DFT results

## VRuSi (space group I4mm)
r2SCAN+D3(BJ)-ATM results
volume of the unit cell (Z = 2): 75.38 Å³
volume per atom: 12.56 Å³

## ClI5Zr2 (space group Amm2, no. 38)
PET-OMat-S+D3(BJ) (machine-learned potential) results
volume of the unit cell: 565.9 Å³
number of atoms in the cell: 16

## BeCo2O4 (space group Fd-3m, no. 227)
r²SCAN results
volume of the unit cell: 450.8 Å³
number of atoms in the cell: 56

## Cl2LiSSb (space group Cmcm, no. 63)
r2SCAN+rVV10 results
volume of the unit cell (20 atoms): 434.8 Å³

## Na5InO4 (space group Pmmn)
r²SCAN results
volume of the unit cell: 304.2 Å³
number of atoms in the cell: 20
volume per atom: 15.21 Å³

## KInS2 (space group Pna21)
PET-OMat-S (machine-learned potential) results
volume of the unit cell: 477.5 Å³
number of atoms in the cell: 16
volume per atom: 29.84 Å³

## InMg4Se5 (space group I4/mmm, no. 139)
GGA-PBEsol results
volume of the unit cell: 425.0 Å³
number of formula units Z: 2
volume per atom: 21.25 Å³

## As2BeK4 (space group R-3m, no. 166)
HSE06 results
volume of the unit cell (hexagonal axes, Z = 3): 728.1 Å³

## FeO6Sb2Y (space group P-31c, no. 163)
r2SCAN+U results
volume of the unit cell (20 atoms): 345.8 Å³

## AgN2O6Rb (space group C2, no. 5)
r²SCAN results
volume of the unit cell: 313.6 Å³
number of atoms in the cell: 20

## calcium hydrogen difluoride (Ca(HF2)2) (space group Fddd, no. 70)
r²SCAN results
volume of the unit cell: 589.1 Å³
number of atoms in the cell: 56
volume per atom: 10.52 Å³

## indium gallium zinc oxide (InGaZnO4) (space group R3m, no. 160)
GGA-PBEsol results
volume of the unit cell (hexagonal axes): 244.5 Å³
number of atoms in the cell: 21

## CaCl6RbSb (space group P312, no. 149)
LDA results
remark: doubtful: it relaxed to a cell whose proportions differ from the given one's by over 8%
volume of the unit cell: 272.5 Å³
number of atoms in the cell: 9

## PtRuSi2Ti (space group I-4m2, no. 119)
GGA-PBEsol results
volume of the unit cell: 149.2 Å³
number of atoms in the cell: 10

## inverse Heusler Mn2RuSn (space group F-43m)
BEEF-vdW results
volume of the unit cell: 252.4 Å³
number of formula units Z: 4

## SrHfP2O8 (space group P-3m1)
r²SCAN results
volume of the unit cell (12 atoms): 166.0 Å³

## C8H8Br2CdN2S2 (space group P-1, no. 2)
r2SCAN+rVV10 results
volume of the unit cell (Z = 2): 608.1 Å³

## GeO8Si2Ti (space group Pm, no. 6)
r²SCAN results
volume of the unit cell: 106.0 Å³
number of atoms in the cell: 12

## MgMnO2 (space group P4/mmm, no. 123)
HSE06 results
remark: not the ground state
volume of the unit cell: 40.99 Å³
number of formula units Z: 1
volume per atom: 10.25 Å³

## niobium(IV) carbide (NbC) (space group R-3m, no. 166)
r²SCAN results
volume of the unit cell (hexagonal axes): 209.3 Å³
number of atoms in the cell: 18

## Co2Zr (space group Fd-3m, no. 227)
GGA-PBEsol results
volume of the unit cell (24 atoms): 315.7 Å³
volume per atom: 13.15 Å³

## In7N8Sc (space group P3m1, no. 156)
r2SCAN+rVV10 results
volume of the unit cell (16 atoms): 245.0 Å³

## Fe2TaV (space group P4/mmm, no. 123)
r²SCAN results
volume of the unit cell: 54.04 Å³
number of atoms in the cell: 4

## Al3BC (space group P63/mmc, no. 194)
r²SCAN results
volume of the unit cell: 120.8 Å³
number of atoms in the cell: 10